Computed values

[r2SCAN] Y3As2P (#164), (10-12)-oriented surface, Y3As2P-terminated, with Y3As2P beneath: surface energy = 0.76 J/m2
[r2SCAN] LaGaTeO6 (P312), (20-21) surface (remark: may be polar): surface energy = 1.28 J/m2
[r²SCAN+rVV10] C3H6MnN4O4 (#29), (110)-oriented surface, H-terminated, with H3O beneath: surface energy = 0.39 J/m2
[r2SCAN] Rh2ZnAl (#225), (210)-oriented surface: surface energy = 2.40 J/m2
[r2SCAN] Hf5MnSb2 (I4/mcm), (210) surface: surface energy = 1.50 J/m2
[r2SCAN] Mn2Pd5Au5 (#12), (31-3)-oriented surface: surface energy = 1.24 J/m2
[r²SCAN+U] NiMn4O5 (#87), (001)-oriented surface: surface energy = 0.84 J/m2
[r2SCAN] Li3AuZnAlAs3 (C2221), (310) surface: surface energy = 0.55 J/m2
[MEAM (force field)] TiNi4Al5 (#123), (110)-oriented surface, 8.0 Å thick film: surface energy = 1.58 J/m2
[r2SCAN] CaPtSi (#198), (001)-oriented surface, 6.3 Å thick film: surface energy = 1.36 J/m2
[r2SCAN] Pd6Te (#166), (01-12)-oriented surface: surface energy = 1.17 J/m2
[PBEsol] Ca3AlO (Pm-3m), (100) surface: surface energy = 0.78 J/m2
[r2SCAN] AgAuSe2 (P42/mmc), (103) surface: surface energy = 0.33 J/m2
[r2SCAN] Ni3P2 (#12), (201)-oriented surface, Ni-terminated, with P beneath: surface energy = 0.95 J/m2
[r2SCAN] Mg2Ge2As3P (#5), (30-1)-oriented surface: surface energy = 0.72 J/m2
[r2SCAN] PaSbO5 (#64), (021)-oriented surface (remark: may be polar): surface energy = 1.28 J/m2